Simulation summary

sellaite (magnesium fluoride); PET-OMat-S (machine-learned potential); unit-cell volume: 68.15 Å³; number of atoms in the cell: 6